Task: estimate the HSE06 result for Ca4TbO(BO3)3 in Cm, no. 8.
Answer: high-frequency dielectric constant ε_∞ 2.90, refractive index n 1.70, n_max − n_min 0.037, optical reflectivity at photon energies below E_g 0.067 and high-frequency polarizability α_∞ 20.6 Å³ per formula unit

Q: What does HSE06 give for NdTeCl in P4/nmm, no. 129?
A: The Seebeck coefficient at zero doping and T = 600 K is -42 μV/K and the Seebeck coefficient at zero doping and T = 900 K is -67 μV/K.

Task: estimate the r2SCAN result for V2Pd9Te in P4/mmm.
Answer: Fermi-level density of states g(E_F) in the presence of SOC 0.59 per eV per atom

Task: estimate the r2SCAN result for Fe2AuO in Ima2, no. 46.
Answer: Fe 3d contribution to N(E_F) in states per eV per Fe atom 0.52, Au 5d contribution to N(E_F) in states per eV per Au atom 0.042 and O 2p contribution to N(E_F) in states per eV per O atom 0.059

Task: estimate the HSE06 result for La4RhCu3 in Pmm2.
Answer: density of states N(E) averaged over approximately E_F ± 0.2 eV 0.688 states/eV per atom, G_Hill 13.97 GPa, Young's modulus E in the Hill approximation 38.50 GPa, Poisson's ratio (Hill) 0.379, polycrystalline longitudinal elastic wave velocity v_l 3.203 km/s and isotropic aggregate V_S 1.416 km/s

Q: What does r2SCAN+U give for a neutral Ni-site vacancy (V_Ni) in Mg3NiO4 in Pm-3m, no. 221 (Ni-rich limit)?
A: The change in total magnetic moment is 0.0 μ_B.

Task: estimate the r2SCAN+U+rVV10 shifted to the HSE06 gap result for népouite (Ni3Si2O5(OH)4) in P31m, no. 157.
Answer: absorption threshold for vertical transitions at α = 1 μm⁻¹ 5.77 eV, computed absorption onset energy minus bandgap 1.24 eV, absorption threshold for vertical transitions at α = 10 μm⁻¹ 6.26 eV, coefficient of direct absorption for 589 nm light 0.00 per μm and ideal PCE at 0.5 μm absorber thickness (direct transitions only) 0.0 %

Task: estimate the r2SCAN result for NdIrSi3 in I4mm, no. 107.
Answer: second-order elastic constant C11 227 GPa, second-order elastic constant C12 75.9 GPa, second-order elastic constant C13 90.7 GPa, second-order elastic constant C33 246 GPa, second-order elastic constant C44 70.6 GPa and second-order elastic constant C66 62.0 GPa

Task: estimate the r2SCAN result for Hf2PTe in P63/mmc, no. 194.
Answer: real part ε_1 of the complex permittivity for 633 nm light -0.59 and ε″(633 nm) 11

Task: estimate the r2SCAN result for Sc4AgZn3 in R-3m.
Answer: imaginary part of the interband dielectric function at 0.5 eV 25, imaginary part of the interband dielectric function at 0.75 eV 8.0, imaginary part of the interband dielectric function at 1 eV 7.1, imaginary part of the interband dielectric function at 1.25 eV 14, imaginary part of the interband dielectric function at 1.5 eV 16 and imaginary part of the interband dielectric function at 2 eV 13

Task: estimate the PET-OMat-S (machine-learned potential) result for Li2PbSnS2Se2 in P2 (P2 order with 44% unlike pairs) (remark: doubtful).
Answer: highest Γ-point phonon frequency of the simulation cell 364.8 1/cm and energy relative to the ordered C2 structure 5.646 meV/atom

Q: What does r2SCAN give for Ba2SrF8 in C2/m?
A: The bulk elastic modulus is 58 GPa.